We ran r2SCAN meta-GGA on La4CNF2 [P2/m] and found that its E above hull is 38 meV/atom, its cohesion energy is 5.72 eV per atom, its electronic DOS g(EF) is 0.38 per eV per atom, its band value of the electronic specific heat coefficient is 7.12 mJ/(mol K²) and its mass per unit volume is 6.79 g/cm³.
We ran r2SCAN meta-GGA on Zr2TiNi4P4 [Pm] and found that its E above hull is 94 meV/atom, its cohesion energy is 5.42 eV per atom, its electronic DOS g(EF) is 0.21 per eV per atom, its band value of the electronic specific heat coefficient is 5.3 mJ/(mol K²) and its mass per unit volume is 6.28 g/cm³.
We ran r2SCAN meta-GGA on ScPd2In7 [I4/mmm] and found that its E above hull is 0.0 meV/atom, its cohesion energy is 3.36 eV per atom, its electronic DOS g(EF) is 0.30 per eV per atom, its band value of the electronic specific heat coefficient is 7.1 mJ/(mol K²) and its mass per unit volume is 7.98 g/cm³.
We ran r2SCAN+rVV10 on monoclinic Rb3U2PuS6 [C2/m, No. 12] and found that its E above hull is 0.0 meV/atom, its cohesion energy is 4.88 eV per atom, its electronic DOS g(EF) is 0.24 per eV per atom, its band value of the electronic specific heat coefficient is 6.6 mJ/(mol K²), its mass per unit volume is 5.70 g/cm³ and its ΔEf with SOC is -1.803 eV per atom.